Computed values

With r²SCAN, we obtain for IrRhV2 (Amm2) a net moment of 0.00 μB/formula unit. Calculations on V3SnIn2O8 (Cc) with r²SCAN yield a total spin moment of 0.00 μB per formula unit. With r²SCAN, we obtain for CoSr2B2O6 (P21/c) a magnetic moment of 0.00 μB/formula unit. With r2SCAN+rVV10, we obtain for Zn3TeI4 (I-4m2) a magnetic moment of 0.00 μB per formula unit. Calculations on Mn7SiO12 (I41/acd) with GGA-PBE (remark: in its own antiferromagnetic order) yield a net magnetic moment of 0.00 μB per formula unit. With GGA-PBE, we obtain for Pb6Co3Ba (Cmcm) a magnetic moment per formula unit of 0.00 μB. With r²SCAN, we obtain for LaMn2Si2 (I4/mmm) (remark: other calculations of this phase find no net moment) a magnetic moment of 4.11 μB/formula unit. With r²SCAN, we obtain for Ga4Ti2Sc (I4/mmm) a magnetic moment of 0.00 μB/formula unit. Calculations on Co2(CN2)3 (R-3c) with r²SCAN yield a net moment per formula unit of 0.00 μB. Calculations on neptunium disilicide (C2/c) with HSE yield a magnetic moment of 0.00 μB/formula unit. Calculations on Fe5Mn2 (P-1) with GAM yield a net magnetic moment of 20.95 μB/formula unit. Calculations on Hf2Fe2Ir2ZnAl (P-4m2) with r²SCAN yield a total spin moment of 0.00 μB per formula unit. With GGA-PBE, we obtain for Y2V17B3 (R-3m) a net magnetic moment per formula unit of 0.00 μB. With r²SCAN, we obtain for Pd2RbF6 (Fd-3m) a net moment of 3.00 μB/formula unit. With r²SCAN, we obtain for Pd2Pt2Fe7Mn3 (P4mm) (remark: not the ground state) a magnetic moment per formula unit of 31.82 μB. Calculations on titanium dioxide (P2/m) with r²SCAN yield a magnetic moment per formula unit of 0.00 μB.